[r2SCAN] HfPtGe (P-62m, #189): cell volume = 151.7 Å³, number of atoms in the cell = 9, volume per atom = 16.85 Å³
[PBEsol] L12 TiNi3 (Pm-3m, #221): cell volume (Z = 1) = 44.98 Å³
[r2SCAN] Ba3BiO (Pm-3m, #221): cell volume = 161.7 Å³, number of formula units Z = 1
[r2SCAN+rVV10] TlGaAs2 (Pmn21, #31): cell volume (Z = 2) = 208.2 Å³
[r2SCAN] Y2Pt3Ga3 (Im-3m, #229): cell volume (Z = 4) = 634.2 Å³
[LAK] Pt3AuAl8 (Pm-3m, #221): cell volume = 211.1 Å³, number of atoms in the cell = 12
[r2SCAN] In3P2As (I-4m2, #119): cell volume = 319.5 Å³, number of formula units Z = 2
[r2SCAN] EuCuScSe2S (Cmcm, #63): cell volume = 505.0 Å³, number of formula units Z = 4